[r2SCAN+rVV10] AgCu2Se4Ta in P-42m, (001) surface plane, a half-occupied layer of Ag termination above 2 Se, from the bulk band edges: surface electron affinity χ = 2.7 eV
[r2SCAN+rVV10] Ag3CsK2P2 in R-3m: distance to the convex hull = 0.0 meV per atom, atomization energy per atom = 2.82 eV atom⁻¹, mass per unit volume = 4.60 g cm⁻³
[GFN1-xTB (tight binding)] As2Ga2InP in P3m1: V/N = 24 Å3/atom
[RPBE] IrRu3 in P63/mmc, (0001) surface plane: N adsorption energy (RPBE) = -0.48 eV
[HSE06+BSE] beta-beryllium monoxide, (001) biaxial strain, ε = -1.2%: binding energy of the lowest zero-momentum exciton = 0.740 eV, lowest bright exciton energy = 8.614 eV, real part of the complex refractive index at 589 nm with excitonic effects = 1.753 [experiment: unstrained BeO (bromellite (wurtzite type), P63mc): refractive index = 1.719 (at 589 nm); unstrained BeO (wurtzite, P63mc): exciton binding energy = 175 meV]
[r2SCAN with HSE06 band edges] In3AlO6 in R-3, Cl on O's site, site 18f at 0.02 0.2 0.4 (remark: further charges may be stable): donor level (+1/0) above Ev = 3.31 eV, donor level (+1/0) below Ec = 0.03 eV
[r2SCAN+U] B2MnO6Si in R-3: in-plane (ab) electron effective mass = 10 m_0, electron effective mass along c = 8.0 m_0
[r2SCAN+rVV10] film of LaMg(100) on SrMg2Sb2(0001): minimum distance across the interface d_min = 3.13 Å, interface dipole (ID) = -0.34 eV
[r2SCAN+rVV10] Bi2Se5Sr2 in Pnma: net spin moment = 0.0 Bohr magnetons per atom
[r2SCAN+rVV10] C7H7NO3 in P-1: C 2p orbital occupancy per atom = 2.8, band center ε_2p − E_VBM of occupied C states = -4.60 eV, H 1s orbital occupancy per atom = 0.7, band center ε_1s − E_VBM of occupied H states = -5.59 eV, O 2p orbital occupancy per atom = 4.5, band center ε_2p − E_VBM of occupied O states = -3.61 eV
[DFT-r2SCAN] Al12GeZn3 in P4/mmm: modulus of rigidity = 28.0 GPa, elastic modulus = 75.9 GPa, Poisson's coefficient ν = 0.36, mass per unit volume = 3.88 g cm⁻³, modulus of hydrostatic compression = 87.3 GPa, universal elastic anisotropy index = 0.14
[DFT-HSE06] melilite-type Ca2CoO7Si2: high-frequency relative permittivity = 2.83, RI = 1.68, birefringence magnitude = 0.022, normal-incidence reflectivity from ε∞ = 0.065, electronic polarizability = 13.9 Å³ per formula unit [experiment: refractive index = 1.6764 (at 589 nm, greatest principal value)]
[DFT-r2SCAN] AgGa4Sc5 in P4/mmm: ε2 at 0.5 eV excluding the intraband (Drude) term = 33, ε2 at 0.75 eV excluding the intraband (Drude) term = 30, ε2 at 1 eV excluding the intraband (Drude) term = 33, ε2 at 1.25 eV excluding the intraband (Drude) term = 42, ε2 at 1.5 eV excluding the intraband (Drude) term = 35, ε2 at 2 eV excluding the intraband (Drude) term = 22
[r2SCAN+rVV10] Li2C5O5·2H2O in C2/c: modulus of rigidity = 10 GPa, elastic modulus = 28 GPa
[DFT-r2SCAN] IrMo2Ta3 in P4/mmm: average atomic basin volume of tantalum from Bader analysis = 14.5 Å³, average atomic basin volume of molybdenum from Bader analysis = 17.4 Å³, average atomic basin volume of iridium from Bader analysis = 20.6 Å³
[r2SCAN+rVV10] Fe2PtCl8 in C2/m, 57Fe Mössbauer spectrum: isomer shift (IS) at the Fe site relative to α-Fe = 0.32 mm/s, iron quadrupole splitting Δ = 1.49 mm/s, principal EFG component Vzz at the Fe site = 8.11 ×10²¹ V/m², EFG asymmetry parameter η at the Fe site = 0.81, Fe spin moment (atomic sphere) = 3.73 μB
[DFT-r2SCAN] AuC4K3N4 in R3c: total (electronic + ionic) dielectric constant = 6
[DFT-r2SCAN] Cu2IrO6Zn in R3: cohesive energy including spin-orbit coupling = 4.15 eV atom⁻¹
[DFT (LDA)] Br6CsHgIn in P312: G_VRH = 4.51 GPa, polycrystalline Young's modulus (Hill) = 12.40 GPa, elastic stiffness c11 = 27.77 GPa, elastic stiffness c12 = 16.59 GPa, elastic stiffness c13 = 14.02 GPa
[DFT-r2SCAN] CsN9Sr in C2/c (remark: without LO-TO splitting): highest-frequency Γ mode without LO–TO splitting = 2169 cm⁻¹
[DFT-r2SCAN] I6K2Ta in Fm-3m: heat of formation = -1.1 eV atom⁻¹
[r2SCAN+rVV10] film of Nb(110) on Ca4P2O(001), fit 2 (remark: this method failed a lab check: work of separation): work of separation = 1.40 J m⁻²
[DFT-r2SCAN] Ga9La2Ru3 in Cmcm: DOS at the Fermi level = 0.49 per eV per atom
[DFT-r2SCAN] HfMn2Ge2 in I4/mmm: CIE 1976 lightness = 76, a* = -1, CIE 1976 b* coordinate = 4, CIELAB chroma = 4